Task: estimate the r²SCAN result for Eu₂Li (space group #139).
Answer: reflectance (λ = 450 nm) 56 %, reflectance (λ = 550 nm) 57 %, reflectance (λ = 633 nm) 56 % and reflectance (λ = 650 nm) 55 %

Q: What does r²SCAN give for RhAsSe (space group #29)?
A: The average Bader charge of Rh is 0.08 e, the average Bader charge of As is 0.23 e and the average Bader charge of Se is -0.31 e.

Task: estimate the r2SCAN shifted to the HSE06 gap result for AmFr₃F₈ (space group #139).
Answer: long-wavelength refractive index 1.64, electronic part of the relative permittivity (εel) 2.70, real part of the complex refractive index at 589 nm 1.69, static electronic birefringence 0.008, birefringence Δn at 589 nm 0.019 and photon energy at which the direct absorption coefficient reaches 1 μm⁻¹ 2.96 eV

Q: What does r2SCAN+rVV10 give for the (112̄2) surface of In₂C₃N₆ (space group #150)?
A: The surface energy σ is 0.67 J/m2.